Formula	Space group	Functional	Result
Cd4ZnTe5	R3m	r²SCAN+rVV10	unit cell volume (hexagonal axes) 999.6 Å³; number of formula units Z 3; volume per atom 33.32 Å³
Al4Ca3	Immm	r2SCAN	cell volume V 354.3 Å³; number of atoms in the cell 14
Ag4Ir6O19	Imm2	r2SCAN	unit cell volume 805.0 Å³; number of formula units Z 2
MgAl2H8 (magnesium aluminium hydride)	P-3m1	LDA	unit cell volume (Z = 1) 130.9 Å³
PtAg3	Pm-3m	PBE	conventional cell volume (4 atoms) 68.28 Å³
N4TiZr3	Pm-3m	PBEsol	volume of the unit cell 90.33 Å³; number of formula units Z 1
AlGePtY	Cmcm	PBEsol	cell volume V (16 atoms) 303.5 Å³; volume per atom 18.97 Å³
AuCu3-type In3Yb	-	PBE0	unit cell volume 101.9 Å³; number of atoms in the cell 4; volume per atom 25.47 Å³
AlGa2Sb3	Imm2	vdW-DF-cx	cell volume V 356.1 Å³; number of formula units Z 2; volume per atom 29.67 Å³
GeLa2MgO6	R-3	r2SCAN	cell volume V (hexagonal axes, 30 atoms) 351.9 Å³; volume per atom 11.73 Å³
AuCoLaNb	Amm2	PBEsol	cell volume 162.1 Å³; number of atoms in the cell 8
BBa2Be2C6KO18	C2	HSE06	cell volume 763.8 Å³; number of atoms in the cell 60; volume per atom 12.73 Å³
Hf2N	Pnnm	SevenNet-0 (machine-learned potential)	unit cell volume (Z = 2) 92.14 Å³
Mg2Sb3As	C2	rVV10	volume of the unit cell 361.8 Å³; number of formula units Z 2
O7Si2W	P4_22_12	r2SCAN	volume of the unit cell 598.0 Å³; number of atoms in the cell 40
Ru3ScTiZr	P4mm	r2SCAN	volume of the conventional unit cell (Z = 1) 96.12 Å³